First-principles data

## La2YScSe6 (P2_1/c, no. 14)
r2SCAN+rVV10 and r2SCAN results
mean longitudinal polar phonon: 27 meV

## Ce(SO4)2·4H2O (Fddd, no. 70)
r2SCAN+rVV10 and r2SCAN results
mean longitudinal polar phonon: 60 meV

## YSb3S6 (P2_1/m, no. 11)
r2SCAN+rVV10 and r2SCAN results
mean longitudinal polar phonon: 25 meV

## half-Heusler TaCoSn
r²SCAN results
mean longitudinal polar phonon: 38 meV

## In2Ta3Cl9 (C2/m, no. 12)
r2SCAN+rVV10 and r2SCAN results
mean longitudinal polar phonon: 16 meV

## SmEr3S6 (P21/m)
r²SCAN results
mean longitudinal polar phonon: 37 meV

## 2H-WSe2
r2SCAN+rVV10 and r2SCAN results
mean longitudinal polar phonon: 32 meV

## Bi3NF6 (Pbcm, no. 57)
r²SCAN results
mean longitudinal polar phonon: 44 meV

## Sr3Ca5Te8 (R-3m, no. 166)
r2SCAN+rVV10 and r2SCAN results
mean longitudinal polar phonon: 25 meV

## Ga2MoO6 (P42/mnm)
r²SCAN results
mean longitudinal polar phonon: 71 meV

## Hf2Pd2AlSb (I-42d, no. 122)
r²SCAN results
mean longitudinal polar phonon: 25 meV

## Mg4Te3S (Pmn2_1, no. 31)
r2SCAN+rVV10 and r2SCAN results
mean longitudinal polar phonon: 40 meV

## LaAgOSe (P4/nmm, no. 129)
r²SCAN results
mean longitudinal polar phonon: 34 meV

## Ca4BiPO (I4mm)
r²SCAN results
mean longitudinal polar phonon: 32 meV

## Cs2SiAs2 (Ibam, no. 72)
r2SCAN+rVV10 and r2SCAN results
mean longitudinal polar phonon: 16 meV

## CaWON2 (P1, no. 1)
r²SCAN results
mean longitudinal polar phonon: 69 meV

## Zn2GeSiN4 (I-42m)
r²SCAN results
mean longitudinal polar phonon: 92 meV

## AgZnAsS3 (Cc, no. 9)
r²SCAN results
mean longitudinal polar phonon: 28 meV

## La4Zr3O12 (P1, no. 1)
r²SCAN results
mean longitudinal polar phonon: 66 meV

## Mg3PN (P4/mbm)
r²SCAN results
mean longitudinal polar phonon: 49 meV

## BiMgO(AsO4) (P-1, no. 2)
r²SCAN results
mean longitudinal polar phonon: 55 meV

## Sr2GaVO6 (Fm-3m, no. 225)
r²SCAN results
mean longitudinal polar phonon: 79 meV